DFT results

According to r2SCAN+rVV10, Rb$_8$PaO$_6$ in R$\bar{3}$ has a mean Bader charge (Rb) of 0.70 e, a mean Bader charge (Pa) of 2.84 e and a mean Bader charge (O) of -1.38 e. At the r2SCAN level, LaIr2Sn2 in I4/mmm shows a mean Bader charge (La) of 1.66 e, a mean Bader charge (Ir) of -1.32 e and a mean Bader charge (Sn) of 0.49 e. According to r2SCAN+rVV10, C$_{22}$H$_{18}$Cu$_4$I$_4$N$_4$S$_2$ in P$\bar{1}$ has a mean Bader charge (N) of -1.30 e, a mean Bader charge (H) of 0.07 e, a mean Bader charge (Cu) of 0.43 e, a mean Bader charge (C) of 0.17 e, a mean Bader charge (S) of 0.09 e and a mean Bader charge (I) of -0.43 e. According to r2SCAN, GdBe$_2$B$_4$O$_8$(BO$_3$) in Pna2$_1$ has a mean Bader charge (Gd) of 2.29 e, a mean Bader charge (Be) of 1.76 e, a mean Bader charge (B) of 2.43 e and a mean Bader charge (O) of -1.63 e. At the r2SCAN level, Tb$_{10}$Mn$_{13}$C$_{18}$ in I$\bar{4}$3m shows a mean Bader charge (Tb) of 1.76 e, a mean Bader charge (Mn) of 0.59 e and a mean Bader charge (C) of -1.41 e. At the r2SCAN level, SrMg$_3$Pt in P2$_1$/m shows a mean Bader charge (Sr) of 1.29 e, a mean Bader charge (Mg) of 0.65 e and a mean Bader charge (Pt) of -3.25 e. At the r2SCAN level, EuZn2Ge2 in P4/nmm shows a mean Bader charge (Eu) of 1.34 e, a mean Bader charge (Zn) of 0.08 e and a mean Bader charge (Ge) of -0.75 e. According to r2SCAN, Co$_2$TiIn in P4/mmm has a mean Bader charge (Co) of -0.75 e, a mean Bader charge (Ti) of 1.36 e and a mean Bader charge (In) of 0.13 e. At the r2SCAN level, TiWMn$_2$ in Fm$\bar{3}$m shows a mean Bader charge (Ti) of 1.34 e, a mean Bader charge (W) of -0.30 e and a mean Bader charge (Mn) of -0.52 e. At the r2SCAN level, fcc hafnium shows a mean Bader charge (Hf) of 0.03 e. According to r2SCAN+rVV10, Rb$_2$MnVS$_4$ in Fddd has a mean Bader charge (Rb) of 0.84 e, a mean Bader charge (Mn) of 1.09 e, a mean Bader charge (V) of 1.51 e and a mean Bader charge (S) of -1.07 e. According to r2SCAN, PdPtAg in P3m1 has a mean Bader charge (Pd) of 0.00 e, a mean Bader charge (Pt) of -0.16 e and a mean Bader charge (Ag) of 0.17 e. At the r2SCAN level, SrPd$_5$P$_2$ in Immm shows a mean Bader charge (Sr) of 1.44 e, a mean Bader charge (Pd) of -0.20 e and a mean Bader charge (P) of -0.23 e. According to r2SCAN, Ti$_2$MnCu in Fm$\bar{3}$m has a mean Bader charge (Ti) of 1.22 e, a mean Bader charge (Mn) of -1.26 e and a mean Bader charge (Cu) of -1.19 e. According to r2SCAN+rVV10, La$_7$Fe$_2$Bi$_3$ in Cmmm has a mean Bader charge (La) of 1.01 e, a mean Bader charge (Fe) of -1.13 e and a mean Bader charge (Bi) of -1.61 e. According to r2SCAN, Hf$_2$Mn$_3$Si$_4$ in P2$_1$/c has a mean Bader charge (Hf) of 1.45 e, a mean Bader charge (Mn) of 0.35 e and a mean Bader charge (Si) of -0.99 e. According to r2SCAN, Sc3CoNi in Pmmn has a mean Bader charge (Sc) of 1.35 e, a mean Bader charge (Co) of -2.06 e and a mean Bader charge (Ni) of -1.99 e. According to r2SCAN, Rb$_2$Pb$_2$(CO$_3$)$_3$ in I2$_1$3 has a mean Bader charge (Rb) of 0.89 e, a mean Bader charge (Pb) of 1.52 e, a mean Bader charge (C) of 2.31 e and a mean Bader charge (O) of -1.31 e. According to r2SCAN, NaGdPd$_2$F$_8$ in I422 has a mean Bader charge (Na) of 0.92 e, a mean Bader charge (Gd) of 2.38 e, a mean Bader charge (Pd) of 1.18 e and a mean Bader charge (F) of -0.71 e. At the r2SCAN level, La$_2$Pt$_3$Al$_4$Sn in P$\bar{4}$m2 shows a mean Bader charge (La) of 1.57 e, a mean Bader charge (Pt) of -2.91 e, a mean Bader charge (Al) of 1.64 e and a mean Bader charge (Sn) of -0.97 e. At the r2SCAN+rVV10 level, C$_{28}$H$_{32}$Cl$_2$MnN$_8$O$_2$ in P$\bar{1}$ shows a mean Bader charge (N) of -1.33 e, a mean Bader charge (H) of 0.16 e, a mean Bader charge (Mn) of 1.55 e, a mean Bader charge (C) of 0.29 e, a mean Bader charge (O) of -1.27 e and a mean Bader charge (Cl) of -0.79 e. According to r2SCAN, Fe$_3$Ni$_4$Ir in C2/m has a mean Bader charge (Fe) of 0.44 e, a mean Bader charge (Ni) of -0.14 e and a mean Bader charge (Ir) of -0.77 e. At the r2SCAN+rVV10 level, LiAc2USe6 in R3 shows a mean Bader charge (Li) of 0.89 e, a mean Bader charge (Ac) of 2.06 e, a mean Bader charge (U) of 1.97 e and a mean Bader charge (Se) of -1.16 e. According to r2SCAN+rVV10, NaCuThTe$_3$ in Cmcm has a mean Bader charge (Na) of 0.87 e, a mean Bader charge (Cu) of 0.12 e, a mean Bader charge (Th) of 2.02 e and a mean Bader charge (Te) of -1.00 e. At the r2SCAN level, C12A7 (Ca$_{12}$Al$_{14}$O$_{33}$) in I$\bar{4}$ shows a mean Bader charge (Ca) of 1.61 e, a mean Bader charge (Al) of 2.56 e and a mean Bader charge (O) of -1.67 e. At the r2SCAN+rVV10 level, BaUHfS$_6$ in P$\bar{3}$1c shows a mean Bader charge (Ba) of 1.58 e, a mean Bader charge (U) of 2.20 e, a mean Bader charge (Hf) of 2.24 e and a mean Bader charge (S) of -1.01 e. According to r2SCAN, Ra2MnZn2As2O2 in I4/mmm has a mean Bader charge (Ra) of 1.47 e, a mean Bader charge (Mn) of 1.36 e, a mean Bader charge (Zn) of 0.50 e, a mean Bader charge (As) of -1.22 e and a mean Bader charge (O) of -1.43 e. According to r2SCAN+rVV10, C6H8CdN10O4 in C2/c has a mean Bader charge (Cd) of 1.34 e, a mean Bader charge (C) of 1.26 e, a mean Bader charge (O) of -1.27 e, a mean Bader charge (N) of -0.63 e and a mean Bader charge (H) of 0.31 e. According to r2SCAN, Sr$_5$Ca$_2$Sn$_3$N$_2$ in Cmmm has a mean Bader charge (Sr) of 1.32 e, a mean Bader charge (Ca) of 1.37 e, a mean Bader charge (Sn) of -1.75 e and a mean Bader charge (N) of -2.05 e. At the r2SCAN+U level, Bi$_2$CuPtO$_6$ in P2$_1$/c shows a mean Bader charge (Bi) of 1.94 e, a mean Bader charge (Cu) of 1.18 e, a mean Bader charge (Pt) of 1.58 e and a mean Bader charge (O) of -1.11 e. At the r2SCAN+rVV10 level, MgSnBr$_4$ in P2/m shows a mean Bader charge (Mg) of 1.72 e, a mean Bader charge (Sn) of 1.17 e and a mean Bader charge (Br) of -0.72 e. According to r2SCAN, Li$_3$Sc$_2$(PO$_4$)$_3$ in P2$_1$/c has a mean Bader charge (Li) of 0.91 e, a mean Bader charge (Sc) of 2.20 e, a mean Bader charge (P) of 3.90 e and a mean Bader charge (O) of -1.57 e.